DFT results

LiTaNi₂Sb₂ in I4̄2d, tetragonal by r²SCAN => cell volume V (24 atoms) 414.5 Å³